First-principles data

When the neutral Rb vacancy (V_Rb) (site 3 of 3) in Rb₃BiF₆ (R3, no. 146) (30-atom cell) is calculated with GGA-PBEsol, the calculated largest spacing between adjacent energy levels near the Fermi level is 4.556 eV and the calculated gap between the highest occupied and lowest unoccupied levels is 0.312 eV.
We ran r2SCAN+rVV10 on La₄RhPTe₂ (P2/m, no. 10) and found that its volume-normalised absorption cross-section of a small spherical particle in water over 400–700 nm is 10 μm²/μm³ and its volume-normalised absorption cross-section of a small spherical particle in water over 700–1350 nm is 6.4 μm²/μm³.
We ran r2SCAN+rVV10 on recoil-free γ-ray resonance absorption by antimony-121 in BaLaPd₂Sb₂ (P-3m1, no. 164) and found that its Sb isomer shift δ (vs. InSb) is 1.69 mm/s, its Sb quadrupole coupling constant is 6.60 mm/s, its Vzz at the Sb nucleus is -15.1 ×10²¹ V/m² and its Sb quadrupolar asymmetry parameter ηQ is 0.00.
We ran MN15-L on AcInSe₂ (P2₁/m, no. 11) and found that its electron band mass is 0.46 mₑ.
We ran r²SCAN on the (100) surface of OsPS (P21/c) and found that its electron work function is 4.98 eV.
When Ca₂PdSn₃ (Cm, no. 8) is calculated with MACE-MPA-0 (machine-learned potential), the lowest optical phonon frequency at Γ (imaginary shown as negative) is 51.94 cm⁻¹.
We ran r²SCAN on VPdPt₂ (P4/mmm, no. 123) and found that its ρ × λ (worst axis) is 10.3 ×10⁻¹⁶ Ω m² and its current spin polarisation P is 47 %.
We ran r²SCAN on cubic Naples yellow and found that its Re εr at 633 nm wavelength is 5.0 and its ε2 at 633 nm is 0.11.
We ran r²SCAN on YPd₂Al₉ (I4₁/amd, no. 141) and found that its volume-normalised absorption cross-section of a small spherical particle in water over 400–700 nm is 11 μm²/μm³ and its volume-normalised absorption cross-section of a small spherical particle in water over 700–1350 nm is 2.9 μm²/μm³.
When Pt₂SbAs (P3m1, no. 156) is calculated with r²SCAN (remark: metallic, and in good metals electrons carry most of the heat), the B/G is 4.63, the P-wave velocity VP is 3.59 km s⁻¹, the transverse wave speed cT is 1.47 km s⁻¹, the average elastic wave velocity vm is 1.67 km s⁻¹, the Debye temp. is 179 K and the glass limit of κ_lat is 0.47 W m⁻¹ K⁻¹.
When Mn2VTe5 (Pbca) is calculated with r2SCAN+rVV10, the crystallographic density Dx is 6.08 g/cm^3, the formation energy with respect to competing phases is 39 meV per atom and the cohesive energy (E_coh) is 3.51 eV atom⁻¹.
When YCr₂As₃ (P6₃/mmc, no. 194) is calculated with r2SCAN+rVV10, the maximum local magnetic moment is 2.91 μ_B, the magnetization is 0.00 T, the absolute value of the spin polarization at EF is 0.00 % and the energy gain of the FM state over the most stable alternative spin configuration is -122 meV per magnetic atom.
When cubic BaOsO₃ is calculated with r²SCAN, the Os-projected spin moment magnitude from a calculation with spin-orbit coupling is 0.71 μ_B.
When chalcopyrite CuBSe₂ (-4.5% uniaxial strain along [001], other dimensions held) is calculated with r²SCAN, the ⟨dNN⟩ is 2.132 Å, the shortest Cu nearest-neighbour distance is 2.356 Å and the longest Cu bond length in the first coordination shell is 2.356 Å.
When Cu2TiAl (P63/mmc) is calculated with r²SCAN, the R(450 nm) is 46 %, the R(550 nm) is 51 %, the R(633 nm) is 53 % and the R(650 nm) is 53 %.
When La₃Pt₂ (R-3, no. 148) is calculated with r²SCAN, the C11 is 78.2 GPa, the C12 is 55.1 GPa, the C13 is 55.5 GPa, the C33 is 85.6 GPa, the C44 is 13.3 GPa and the C14 is -2.6 GPa.